cubic GaN, doped with 10^15 cm⁻³ Mg, grown at 1000 °C with anion share 1 and 10^0 bar of hydrogen, annealed at 1000 °C | VASP (PBEsol) (remark: hydrogen from H2 or its compound with the anion, whichever gives it the lower chemical potential) | thermal ionisation energy of the acceptor 0.127 eV